## SSb8Se5Te6 [P1, #1], isolated sheet, 1 layer
PET-OMAD-S+D3(BJ) (machine-learned potential) results
cleaving energy: 0.74 J/m²

## 10 µm of 2H-SiC, doped to 1e16 cm⁻³
GGA-PBEsol results
formation energy relative to the binaries: 0.6 meV atom⁻¹

## ZrTc2 [P63/mmc]
r²SCAN results
photon-energy span of the hyperbolic band: 0.00 eV
chroma C*: 3
CIE L*: 83
red–green coordinate a*: 3
CIELAB yellow-blue coordinate b*: 2
minimum principal-axis plasma energy ħω_p,min: 3.77 eV

## CaF7NaNi2 [Imma, #74]
r2SCAN+U results
maximum atomic magnetic moment μ_max: 1.75 Bohr magnetons
μ0M: 0.00 T
min(E_non-FM) − EFM: -8 meV per magnetic atom